Calculations on chalcopyrite CdSiAs2 in I-42d with HSE06+D3 yield a unit-cell volume (16 atoms) of 367.8 Å³. With PBEsol, we obtain for theta-Al2O3 in C2/m a unit-cell volume (20 atoms) of 188.6 Å³ and a volume per atom of 9.431 Å³. Calculations on Nb2MoAl in Ama2 with r2SCAN+SOC yield a unit-cell volume of 265.7 Å³ and a number of atoms in the cell of 16. Calculations on tetragonal Pb₂HfZrO₆ in P4/mmm, No. 123 with PBEsol yield a unit-cell volume of 140.9 Å³, a number of formula units Z of 1 and a volume per atom of 14.09 Å³. Calculations on triclinic Li₃VRuO₅ in P1̄, No. 2 with PBE+U yield a unit-cell volume of 184.0 Å³ and a number of atoms in the cell of 20. Calculations on orthorhombic IrPt₂Cu in Pmmm, No. 47 with HSE06 yield a unit-cell volume (Z = 1) of 56.47 Å³. Calculations on monoclinic Cu₃GeO₅ in P2/m, No. 10 with r2SCAN yield a unit-cell volume of 185.0 Å³ and a number of formula units Z of 2. With MACE-MPA-0 (machine-learned potential), we obtain for triclinic RbSeO₄ in P1̄, No. 2 a unit-cell volume of 237.2 Å³, a number of formula units Z of 2 and a volume per atom of 19.77 Å³. With MS-B86bl, we obtain for rhombohedral La₃RuBi in R3m, No. 160 a unit-cell volume (hexagonal axes) of 486.8 Å³ and a number of formula units Z of 3. With PET-OMat-S (machine-learned potential), we obtain for hexagonal AuSn in P6̄m2, No. 187 a unit-cell volume (Z = 1) of 49.93 Å³. Calculations on cubic indium in Im3̄m, No. 229 with r2SCAN yield a unit-cell volume of 53.29 Å³ and a number of atoms in the cell of 2. With r2SCAN, we obtain for tetragonal Nb₅S₄ in I4/m, No. 87 a unit-cell volume of 311.3 Å³, a number of atoms in the cell of 18 and a volume per atom of 17.30 Å³. Calculations on aragonite-type lead carbonate with HSE06 yield a unit-cell volume of 275.0 Å³, a number of formula units Z of 4 and a volume per atom of 13.75 Å³. With r2SCAN, we obtain for tetragonal YScV₂O₈ in I4̄, No. 82 a unit-cell volume (Z = 2) of 266.5 Å³. With PBEsol, we obtain for LaAgHgGa2 in F222 a unit-cell volume (Z = 4) of 420.8 Å³ and a volume per atom of 21.04 Å³. Calculations on tetragonal SrNiGe₂Si in I4mm, No. 107 with r2SCAN yield a unit-cell volume of 183.3 Å³ and a number of formula units Z of 2. Calculations on tetragonal SrInBi₂ in P4/mmm, No. 123 with HISS+SOC yield a unit-cell volume (4 atoms) of 126.1 Å³. With r2SCAN, we obtain for Tl3Cr2HfS6 in C2/m a unit-cell volume (24 atoms) of 527.8 Å³. With PW91, we obtain for rhombohedral NaTlO₂ in R3̄m, No. 166 a unit-cell volume (hexagonal axes, Z = 3) of 171.3 Å³. With r2SCAN+D4, we obtain for Nb4Rh2Te13 in C2/m a unit-cell volume of 1076 Å³ and a number of formula units Z of 2. With r2SCAN, we obtain for orthorhombic HfZrCN in Pmn2₁, No. 31 a unit-cell volume of 103.1 Å³ and a number of atoms in the cell of 8. With HSE06, we obtain for Au7Co in Fm-3m (remark: not the ground state) a unit-cell volume of 547.6 Å³ and a number of formula units Z of 4. With PET-MAD-S 1.6 (machine-learned potential), we obtain for rhombohedral Pb₂SnCd₂S₅ in R3m, No. 160 a unit-cell volume (hexagonal axes, 30 atoms) of 706.7 Å³. With r2SCAN, we obtain for MnRhBe2 in Fm-3m a unit-cell volume of 168.8 Å³ and a number of atoms in the cell of 16.